{"compound": "Mg3YCaLiN4", "space_group": "#156", "method": "r2SCAN+rVV10", "volume of the conventional unit cell (Z = 1) [Å³]": 125.2}
{"compound": "Pt8Ni5Fe3", "space_group": "#38", "method": "EAM (force field)", "volume of the unit cell [Å³]": 405.9, "number of atoms in the cell": 32}
{"compound": "Ti3Te2", "space_group": "#139", "method": "vdW-DF3-opt2", "unit-cell volume [Å³]": 214.7, "number of formula units Z": 2}
{"compound": "Bi6AuPd", "space_group": "#148", "method": "r2SCAN+SOC", "volume of the unit cell (hexagonal axes) [Å³]": 700.1, "number of formula units Z": 3}
{"compound": "NbSCl2", "space_group": "#5", "method": "r2SCAN+D3(BJ)", "unit cell volume [Å³]": 371.0, "number of formula units Z": 4, "volume per atom [Å³]": 23.19}
{"compound": "Ge3Hf3N8", "space_group": "#174", "method": "GGA-PBEsol", "cell volume [Å³]": 203.0, "number of atoms in the cell": 14}
{"compound": "Al5Ag6", "space_group": "#1", "method": "r²SCAN", "conventional cell volume (Z = 1) [Å³]": 180.6}
{"compound": "ordered ZrTe1.25S0.75", "space_group": "#8", "method": "rVV10", "cell volume V [Å³]": 691.5, "number of atoms in the cell": 24}
{"compound": "ordered InTe0.5Se0.25S0.25", "space_group": "#156", "method": "PBE+D3(BJ)", "unit cell volume [Å³]": 248.2, "number of atoms in the cell": 8}
{"compound": "ordered Cd0.6Mg0.4S0.8Se0.2", "space_group": "#44", "method": "r²SCAN", "unit cell volume (20 atoms) [Å³]": 397.8, "volume per atom [Å³]": 19.89}
{"compound": "Cu2Nb", "space_group": "#139", "method": "MACE-MPA-0 (machine-learned potential)", "volume of the conventional unit cell [Å³]": 84.64, "number of atoms in the cell": 6}
{"compound": "ZnCd2S3", "space_group": "#119", "method": "GGA-PBEsol", "volume of the conventional unit cell [Å³]": 273.9, "number of formula units Z": 2, "volume per atom [Å³]": 22.82}